Computed values

Within r²SCAN, Si18BC16N (Pm) is found to have a density of 3.21 g/cm³, an energy above competing phases of 46 meV/atom and a cohesive energy of 6.32 eV/atom.
Al1 Rh4 Zn3 (I4/mmm, no. 139) was studied in r²SCAN, where its density equals 9.944 g/cm³, its mean distance to the nearest neighbour equals 2.575 Å, its lattice constant a equals 4.215 Å, its lattice constant c equals 11.93 Å and its mean distance from the Rh site to its 12 nearest neighbours equals 2.712 Å.
Cu2 Mg1 Si1 Te4 (I-42m, no. 121) was studied in r²SCAN+rVV10, where its density equals 5.22 g/cm³, its energy above competing phases equals 25 meV/atom and its cohesive energy equals 3.41 eV/atom.
Within r²SCAN, Fe–Co–Ni–P metallic glass (57 at.% Fe, 16 at.% Co, 11 at.% Ni and 16 at.% P) (remark: a learned potential made the glass) is found to have a density of 7.526 g/cm³, a mean coordination of 12.3, a mean bond length of 2.549 Å and a formation energy of -0.0900 eV/atom.
Within r²SCAN, Br1 Cl3 Li2 Zn1 (Cm, no. 8) is found to have a density of 2.636 g/cm³, a mean distance to the nearest neighbour of 2.326 Å, a lattice constant a of 7.876 Å, a lattice constant b of 8.043 Å, a lattice constant c of 5.281 Å and a β of the conventional cell of 90.92 °.
Al1 N2 V1 (P63/mmc, no. 194) was studied in r²SCAN, where its density equals 5.30 g/cm³, its energy above competing phases equals 127 meV/atom and its cohesive energy equals 5.83 eV/atom.
Within r²SCAN, Pb5 Si5 Sn6 (P3m1, no. 156) is found to have a density of 6.165 g/cm³, a mean distance to the nearest neighbour of 2.675 Å, a lattice constant a of 4.444 Å, a lattice constant c of 29.74 Å and a mean distance from the Pb site to its 4 nearest neighbours of 2.823 Å.
Within r²SCAN, Cl1 N1 Zn2 (Pna21, no. 33) is found to have a density of 4.44 g/cm³.
Mg1 Pd2 Pt5 (I4/mmm, no. 139) was studied in r²SCAN+rVV10, where its density equals 16.87 g/cm³, its energy above competing phases equals -11 meV/atom, its cohesive energy equals 5.50 eV/atom and its states at Fermi level equals 0.83 per eV per atom.
Within r²SCAN, Ge2 Se1 Sn2 Te3 (C2/m, no. 12) is found to have a density of 6.172 g/cm³, a mean distance to the nearest neighbour of 2.930 Å, a lattice constant a of 14.28 Å, a lattice constant b of 4.294 Å, a lattice constant c of 7.521 Å and a β of the conventional cell of 99.88 °.
Within r²SCAN, B14 Mg6 O30 S1 (R3, no. 146) is found to have a density of 2.95 g/cm³, an energy above competing phases of 54 meV/atom and a cohesive energy of 6.23 eV/atom.
Th3TlC (Pm-3m) was studied in r²SCAN+rVV10, where its density equals 11.60 g/cm³, its energy above competing phases equals 28 meV/atom, its cohesive energy equals 6.14 eV/atom and its states at Fermi level equals 0.86 per eV per atom.
Within r²SCAN, lithium tetrafluoroantimonate (P213, no. 198) is found to have a density of 4.24 g/cm³.
Within r²SCAN, Pd3 W1 (Pm-3n, no. 223) is found to have a density of 13.83 g/cm³, a mean distance to the nearest neighbour of 2.545 Å, a lattice constant a of 4.944 Å and a mean distance from the Pd site to its 14 nearest neighbours of 2.873 Å.
Within r²SCAN+rVV10, SiB2O5 (Ama2) is found to have a density of 1.96 g/cm³, an energy above competing phases of 65 meV/atom and a cohesive energy of 6.65 eV/atom.
Ti2AuGa (Pmmn) (no spin) was studied in r²SCAN, where its density equals 9.36 g/cm³, its cohesive energy equals 4.36 eV/atom and its states at Fermi level equals 0.898 per eV per atom.